First-principles data

* CuTiSn [P6₃mc]: TM theoretical energy band gap 0.00 eV
* CaAu2O4 [I41/a]: r2SCAN + spin-orbit coupling σ/τ at zero doping and T = 900 K 6.5e-05 ×10¹⁸ per Ω m s
* P63/m Si3N4(10-10) on I-42d CuGaSe2(110): r2SCAN+rVV10 with HSE06 band edges barrier height for holes going from Si₃N₄ to CuGaSe₂ -1.09 eV, barrier height for electrons going from CuGaSe₂ to Si₃N₄ 3.34 eV
* PdP2O6 [Pmna], at 600 K: r2SCAN κ_lat 6.7 W/mK, κL (isotopically pure) 6.8 W/mK, polycrystalline lattice thermal conductivity (100 nm grain size) 5.2 W/mK, thermal diffusivity α (lattice only) 2.6 mm²/s, volumetric heat capacity at constant volume 2.58 MJ/(m³ K), heat-capacity-weighted relative anharmonic linewidth (% of phonon frequency) 2.5
* monoclinic ZrO2 [P21/c], Ca on Zr's site next to Ta on Zr's site: HSE06 (remark: the host may rearrange around Ca_Zr–Ta_Zr(+1); shallow levels aren't counted) maximum stable charge 1 e
* PdSnSeS₂ [C2/m]: r2SCAN (remark: doubtful: it includes the strain energy of another functional's geometry) E_form -0.42 eV per atom
* Mn₄Ir₃Al [I-4m2], (114) surface: r2SCAN WF 4.75 eV
* Zr₃CuZn₂ [P4/mmm]: MACE-MPA-0 (machine-learned potential) min. optical phonon freq. at Γ (imag. as negative) 86.70 cm-1
* Sc6IrAs2 [P-62m], (10-10) surface, 19.0 Å film: BEEF-vdW WF 3.26 eV
* Ba2Ag3InGe4 [P-4m2]: r2SCAN ε1 at 633 nm 4.1, imaginary part of the relative permittivity at 633 nm 14
* C₁₈H₁₆O₅ [Cc]: r2SCAN+rVV10 E_form -0.25 eV per atom
* ordered Mg₀.₅Hg₀.₅Te [Amm2]: MACE-MPA-0 (machine-learned potential) cell volume per atom 36.5 Å3/atom